Simulation summary

r2SCAN+rVV10 run on cubic caesium tin iodide (space group Pm-3m), 119Sn Mössbauer spectroscopy finished: Sn isomer shift relative to CaSnO3 or SnO2 = 3.78 mm/s, Sn quadrupole splitting = 0.00 mm/s
r2SCAN meta-GGA run on Y2Pd2Sn (space group Cmmm), 119Sn Mössbauer spectroscopy finished: Sn isomer shift relative to CaSnO3 or SnO2 = 1.81 mm/s, Sn quadrupole splitting = -1.42 mm/s, electric field gradient V_zz at Sn = 16.9 ×10²¹ V/m², EFG asymmetry parameter η at the Sn site = 0.25
r2SCAN+rVV10 run on La4SnSbO (space group Cmcm), 119Sn Mössbauer spectroscopy finished: Sn isomer shift relative to CaSnO3 or SnO2 = 1.84 mm/s, Sn quadrupole splitting = -0.24 mm/s, electric field gradient V_zz at Sn = 2.81 ×10²¹ V/m², EFG asymmetry parameter η at the Sn site = 0.52
r2SCAN meta-GGA run on SrSnGe (space group P3m1), 119Sn Mössbauer spectroscopy finished: Sn isomer shift relative to CaSnO3 or SnO2 = 2.07 mm/s, Sn quadrupole splitting = 0.95 mm/s, electric field gradient V_zz at Sn = -11.4 ×10²¹ V/m², EFG asymmetry parameter η at the Sn site = 0.00
r2SCAN meta-GGA run on MgMoSn4 (space group I4/mcm), 119Sn Mössbauer spectroscopy finished: Sn isomer shift relative to CaSnO3 or SnO2 = 2.11 mm/s, Sn quadrupole splitting = 1.81 mm/s, electric field gradient V_zz at Sn = -20.4 ×10²¹ V/m², EFG asymmetry parameter η at the Sn site = 0.67
r2SCAN meta-GGA run on BaPd2SnP (space group P4/nmm), 119Sn Mössbauer spectroscopy finished: Sn isomer shift relative to CaSnO3 or SnO2 = 2.00 mm/s, Sn quadrupole splitting = 1.29 mm/s, electric field gradient V_zz at Sn = -15.5 ×10²¹ V/m², EFG asymmetry parameter η at the Sn site = 0.00
r2SCAN+rVV10 run on Tl2Sn2Se3 (space group C2/m), 119Sn Mössbauer spectrum finished: Sn isomer shift relative to CaSnO3 or SnO2 = 3.33 mm/s, Sn quadrupole splitting = 1.17 mm/s, electric field gradient V_zz at Sn = -14.1 ×10²¹ V/m², EFG asymmetry parameter η at the Sn site = 0.01
r2SCAN meta-GGA run on SrZnSn (space group P63/mmc), 119Sn Mössbauer spectrum finished: Sn isomer shift relative to CaSnO3 or SnO2 = 1.75 mm/s, Sn quadrupole splitting = 0.38 mm/s, electric field gradient V_zz at Sn = -4.53 ×10²¹ V/m², EFG asymmetry parameter η at the Sn site = 0.00
r2SCAN meta-GGA run on Zr5Sn3Sb (space group P63/mcm), 119Sn Mössbauer spectroscopy finished: Sn isomer shift relative to CaSnO3 or SnO2 = 1.70 mm/s, Sn quadrupole splitting = -0.69 mm/s, electric field gradient V_zz at Sn = 7.45 ×10²¹ V/m², EFG asymmetry parameter η at the Sn site = 0.85
r2SCAN+rVV10 run on Hg3SnTe2F6 (space group P-3m1), 119Sn Mössbauer spectroscopy finished: Sn isomer shift relative to CaSnO3 or SnO2 = -0.25 mm/s, Sn quadrupole splitting = -0.23 mm/s, electric field gradient V_zz at Sn = 2.81 ×10²¹ V/m², EFG asymmetry parameter η at the Sn site = 0.00
r2SCAN meta-GGA run on Sc5Ni2Sn (space group I4/mcm), 119Sn Mössbauer spectrum finished: Sn isomer shift relative to CaSnO3 or SnO2 = 1.74 mm/s, Sn quadrupole splitting = 0.31 mm/s, electric field gradient V_zz at Sn = -3.70 ×10²¹ V/m², EFG asymmetry parameter η at the Sn site = 0.00
r2SCAN meta-GGA run on ordered Sr0.5Ca0.5MgSn (space group P-3m1), 119Sn Mössbauer spectroscopy finished: Sn isomer shift relative to CaSnO3 or SnO2 = 1.77 mm/s, Sn quadrupole splitting = -0.19 mm/s, electric field gradient V_zz at Sn = 2.27 ×10²¹ V/m², EFG asymmetry parameter η at the Sn site = 0.00